First-principles data

[r²SCAN] BaInCrF7 [C2/c]: magnetic moment per formula unit = 0.00 μB